Calculated properties

Na (space group Im-3m) by revTPSS (remark: from a calculation that gave no moduli) → elastic stiffness coefficient c44 5.9 GPa, elastic stiffness coefficient c66 5.9 GPa; vs experiment: C44 4.2 GPa (cubic, single crystal, 298 K, adiabatic)
K2NaP (space group F-43m, No. 216) by DFT (PBEsol) → elastic stiffness coefficient c44 7.71 GPa, νH 0.341, aggregate compressional wave velocity VP 3.838 km/s, polycrystalline shear wave velocity 1.887 km/s, θD from the mean sound velocity 211.6 K
ordered Hg0.5Cd0.5Se0.5Te0.5 (space group P-4m2, No. 115) by PET-OMat-S (machine-learned potential) → elastic stiffness coefficient c44 20.18 GPa, νH 0.333, aggregate compressional wave velocity VP 2.967 km/s, polycrystalline shear wave velocity 1.486 km/s, θD from the mean sound velocity 154.0 K
FrAgSnF6 (space group P312, No. 149) by HISS → elastic stiffness coefficient c44 8.34 GPa, νH 0.350, aggregate compressional wave velocity VP 2.497 km/s, polycrystalline shear wave velocity 1.198 km/s, θD from the mean sound velocity 141.4 K
TiFe2Zn (space group P4/mmm, No. 123) by SevenNet-0 (machine-learned potential) (remark: doubtful: it relaxed to a cell whose proportions differ from the given one's by over 8%) → elastic stiffness coefficient c44 69.41 GPa, νH 0.360
Y6Ga2Al (space group P-62m, No. 189) by MACE-MPA-0 (machine-learned potential) → elastic stiffness coefficient c44 39.74 GPa, νH 0.341, aggregate compressional wave velocity VP 3.941 km/s, polycrystalline shear wave velocity 1.936 km/s, θD from the mean sound velocity 215.9 K
YNi3Ag2 (space group P6/mmm, No. 191) by MACE-MPA-0 (machine-learned potential) → elastic stiffness coefficient c44 40.85 GPa, νH 0.310, aggregate compressional wave velocity VP 4.891 km/s, polycrystalline shear wave velocity 2.565 km/s, θD from the mean sound velocity 335.8 K
Ti3MnFe2 (space group P4/mmm) by PET-OMat-S (machine-learned potential) → elastic stiffness coefficient c44 62.95 GPa, νH 0.301, aggregate compressional wave velocity VP 6.603 km/s, polycrystalline shear wave velocity 3.524 km/s, θD from the mean sound velocity 498.6 K